Calculated properties

* Bi2CoO5 in P1: r2SCAN+U+rVV10 volume per atom 13.1 Å³ per atom